First-principles data

Crystal & Symmetry & Functional & Self-consistent r2SCAN anisotropy field [T] & Dimensionless magnetic hardness calculated self-consistently with r²SCAN & Theoretical limit of the maximum energy product (self-consistent r2SCAN) [kJ/m³] & Magnetic polarization (J = μ_0M) from r2SCAN [T] \\
\hline
WFe₅P₃ & Amm2 & r2SCAN & 3.1 & 1.09 & 339 & 1.31 \\
Fe₅SiB₂ & I4/mcm & r2SCAN & -0.7 & 0.00 & 0 & 1.67 \\